Simulation summary

| crystal | space group | system | functional | remark | energy of substitution [eV] |
|---|---|---|---|---|---|
| AlGa4N5 | Imm2 | arsenic substitutional on nitrogen (AsN) (next to 4 Ga), 1 in 25 | PBEsol+D3 | doubtful: it includes the strain energy of another functional's geometry | 3.6 |
| AlGa3Sb4 | P-4m2 | cadmium substitutional on gallium (CdGa) (site 1 of 2), 1 in 12 | DFT-r2SCAN | - | 0.7 |
| Cu2C3S3 | P-1 | beryllium substitutional on sulfur (BeS) (site 1 of 3), 1 in 12 | PET-OMat-S (machine-learned potential) | - | 1.7 |
| La6Sb2AsTe3 | P-1 | barium substitutional on lanthanum (BaLa) (next to 2 As, 1 Sb and 3 Te), 1 in 18 | DFT-PBEsol | - | 0.2 |